First-principles data

Within PBE+U, monoclinic Ba3MnRhO6 in C2/c is found to have a volume of the unit cell (Z = 4) of 686.8 Å³ and a volume per atom of 15.61 Å³.

Within DFT-LDA, CsCl-type ScCu is found to have a cell volume V of 31.74 Å³, a number of atoms in the cell of 2 and a volume per atom of 15.87 Å³.

Within r2SCAN meta-GGA, monoclinic La3GeS2 in C2/c is found to have a unit cell volume of 658.3 Å³ and a number of atoms in the cell of 24.

Within r2SCAN+rVV10, CaBr2 in P-3m1 is found to have a conventional cell volume of 96.45 Å³, a number of atoms in the cell of 3 and a volume per atom of 32.15 Å³.

tetragonal Fr2K2OI2 in I4/mmm was studied in PBE0-1/3, where its unit cell volume (Z = 2) equals 589.5 Å³ and its volume per atom equals 42.10 Å³.

Within PET-MAD-S 1.6 (machine-learned potential), monoclinic LiPoO2Br in P21/m is found to have a volume of the unit cell (10 atoms) of 187.1 Å³ and a volume per atom of 18.71 Å³.

Within GGA-PBEsol, tetragonal Ti2Rh2SbAs in P-4m2 is found to have a volume of the unit cell of 105.3 Å³ and a number of atoms in the cell of 6.

cubic Pr7HfNi8Bi8 in F-43m was studied in HSE06 hybrid DFT, where its cell volume equals 2273 Å³ and its number of formula units Z equals 4.

trigonal Ga3AlAs2Sb2 in P3m1 was studied in DFT-LDA, where its unit cell volume equals 200.0 Å³ and its number of formula units Z equals 1.

Within r2SCAN meta-GGA, LiMgSc5V2N8 in P3m1 is found to have a unit cell volume (Z = 1) of 181.6 Å³.

MoGeSi in C2/m was studied in MACE-MPA-0 (machine-learned potential), where its cell volume V equals 173.9 Å³ and its number of atoms in the cell equals 12.

tetragonal CsRb2TcO4 in I-42m was studied in MACE-MPA-0 (machine-learned potential), where its unit cell volume equals 370.7 Å³ and its number of formula units Z equals 2.

tetragonal Zr2CuZn in P4/mmm was studied in AM05, where its unit cell volume equals 69.30 Å³ and its number of formula units Z equals 1.

trigonal SrMn2As2 in P-3m1 was studied in MS2, where its volume of the conventional unit cell (Z = 1) equals 112.8 Å³.

hexagonal Mg3AgGa2Al3 in P-62m was studied in rev-vdW-DF2, where its unit cell volume equals 166.3 Å³ and its number of atoms in the cell equals 9.

MoBiF6 in R-3 was studied in PET-OMat-S (machine-learned potential) (remark: doubtful: it relaxed to a cell whose proportions differ from the given one's by over 8%), where its cell volume (hexagonal axes) equals 465.7 Å³ and its number of atoms in the cell equals 24.

Within MACE-MPA-0 (machine-learned potential), trigonal Ta3Nb5N8 in P3m1 is found to have a unit cell volume of 174.5 Å³ and a number of atoms in the cell of 16.

orthorhombic Cd2Zn2PbGeO8 in Pmm2 was studied in GGA-PBE, where its volume of the unit cell equals 183.7 Å³, its number of formula units Z equals 1 and its volume per atom equals 13.12 Å³.

Within GGA-PBEsol, tetragonal TiTaCN in P4/mmm is found to have a unit cell volume (Z = 1) of 40.68 Å³.

Within r2SCAN+U, orthorhombic CsBa2UO5 in Immm is found to have a volume of the conventional unit cell (18 atoms) of 365.4 Å³ and a volume per atom of 20.30 Å³.

Within MACE-MPA-0 (machine-learned potential), alpha-quartz GeO2 in P3121 is found to have a unit cell volume of 129.3 Å³ and a number of formula units Z of 3.

Within DFT-LDA, tetragonal Na2GeN2 in I4/mmm is found to have a unit cell volume (Z = 2) of 153.7 Å³ and a volume per atom of 15.37 Å³.

NbNi3 in Pmmn was studied in GGA-PBE, where its volume of the unit cell equals 99.20 Å³, its number of atoms in the cell equals 8 and its volume per atom equals 12.40 Å³.

Within r2SCAN meta-GGA, monoclinic Ge5S2Te3 in Cm is found to have a unit cell volume of 511.3 Å³, a number of atoms in the cell of 20 and a volume per atom of 25.56 Å³.

cubic TlCl in Fm-3m was studied in revPBE, where its unit cell volume (8 atoms) equals 300.5 Å³.

Within r2SCAN+rVV10+SOC, CuGaSeTe in I212121 is found to have a cell volume V of 386.9 Å³ and a number of atoms in the cell of 16.

orthorhombic Bi in Pnma was studied in MS1 (remark: doubtful), where its unit cell volume equals 134.5 Å³ and its number of atoms in the cell equals 4.

Within PET-OMat-S (machine-learned potential), Sr2Ag2CTe in P-6m2 is found to have a unit cell volume of 153.0 Å³, a number of formula units Z of 1 and a volume per atom of 25.51 Å³.

monoclinic Cd2Hg2SeS2Te in Pm was studied in Stillinger-Weber (force field), where its unit cell volume equals 221.4 Å³ and its number of atoms in the cell equals 8.

Within r2SCAN meta-GGA, rhombohedral V2O3 is found to have a cell volume (hexagonal axes, Z = 6) of 297.3 Å³.

monoclinic Bi3SeS3 in P21/m was studied in GGA-PBEsol, where its volume of the conventional unit cell equals 392.4 Å³ and its number of atoms in the cell equals 14.

tetragonal KLiSrH4 in I4mm was studied in r2SCAN meta-GGA, where its unit-cell volume (14 atoms) equals 204.1 Å³.